Computed values

AlPd3 [Fm-3m, #225] was studied in PBEsol, where its density of states within about 0.2 eV of the Fermi energy equals 0.387 states/eV per atom, its Fermi-surface average of vF equals 6.233 10⁵ m/s and its E − E(Pm-3m) equals 37.48 meV atom⁻¹. CoCdBi2O6 [P1, #1] was studied in r2SCAN+U, where its computed band gap equals 1.19 eV. Within r²SCAN, Bi2Pd8Sc [Immm, #71] is found to have a ⟨q_Bader⟩(Sc) of 1.68 e, a ⟨q_Bader⟩(Pd) of -0.35 e and a ⟨q_Bader⟩(Bi) of 0.57 e. Within HSE06, substitutional Y on the Al site (YAl) in a-Al2MgO4 (site average) (remark: this method missed its lab check; a learned potential made the glass; only 2 of 6 sites gave a value) is found to have an unrelaxed charge transition level from E_VBM, +1 → 0 in the +1 geometry of 1.89 eV, a vertical transition level (+1 → 0), depth below the conduction band minimum of 3.46 eV, an unrelaxed charge transition level from E_VBM, -1 → 0 in the -1 geometry of 4.02 eV and a vertical transition level (-1 → 0), depth below the conduction band minimum of 1.23 eV. Within HSE06, CrF2 [P21/c, #14] is found to have an electronic part of the relative permittivity (εel) of 2.42, a refr. index of 1.56, an optical anisotropy Δn of 0.017, a sub-bandgap reflectance of 0.047 and an electronic part of the polarisability (αel) of 3.01 Å³ per formula unit. Experiment gives it a refractive index of 1.511 (at 589 nm, middle principal value). Within r²SCAN, Al2In5Hf4 [P2/m, #10] is found to have an electric field gradient Vzz at Al of -1.01 ×10²¹ V/m², a (Vxx − Vyy)/Vzz at the Al site of 0.99, an Al NQCC (absolute value) of 3.58 MHz and a highest Al NQR frequency of 0.949 MHz. Within PBEsol, S substituting for N (5-fold site) in BaCaCoN2 [C2/m] (8.33% S) is found to have a density of states within about 0.4 eV of the Fermi energy of 0.563 states/eV per atom, a spin polarization near EF of -34.58 %, a total spin magnetic moment of the cell of 5.607 μ_B and a maximum local spin moment of 0.767 μ_B. Within r2SCAN+U, V2TiMnO6 [P1, #1] is found to have a 45 component of the elastic stiffness tensor in Voigt notation of -14.3 GPa, a 46 component of the elastic stiffness tensor in Voigt notation of -3.3 GPa and a 56 component of the elastic stiffness tensor in Voigt notation of -6.2 GPa. Within r²SCAN, Mg7Sm4Ge6 [C2/m, #12] (remark: 4f levels left out) is found to have a computed band gap of 0.00 eV. AlY6S4 [Cmcm, #63] was studied in r²SCAN, where its avg. Bader vol. (Y) equals 17.5 Å³, its avg. Bader vol. (Al) equals 40.8 Å³ and its avg. Bader vol. (S) equals 26.9 Å³. Within PET-OMat-S (machine-learned potential), Ga2SiTe [I-42d, #122] is found to have a formation energy from the elements of -0.15 eV atom⁻¹. Sn2InFe3 [P6/mmm, #191] was studied in MACE-MPA-0 (machine-learned potential) (remark: not the ground state), where its formation energy from the elements equals 0.04 eV atom⁻¹.